Computed values

Calculations on CrSmO3 [Imma, orthorhombic] with DFT-PBE yield a formation energy of -2.72 eV per atom.

With DFT-r2SCAN, we obtain for Ga8CuZr2 [P4/mmm, tetragonal] a formation energy of -0.34 eV per atom.

Calculations on Li5TlS4 [P-3m1] with DFT-PBEsol yield a formation energy of -1.03 eV per atom.

With LAK, we obtain for NaZnP [P63/mmc] a formation energy of -0.58 eV per atom.

With DFT-r2SCAN, we obtain for TiKSbO5 [Cc, monoclinic] a formation energy of -2.21 eV per atom.

With r²SCAN+U, we obtain for NaRuWO6 [P21] a formation energy of -1.78 eV per atom.

Calculations on WVC2 [P-4m2] with DFT-PBEsol yield a formation energy of 0.29 eV per atom.

Calculations on NiCsO [Cmcm, orthorhombic] with DFT-r2SCAN yield a formation energy of -1.04 eV per atom.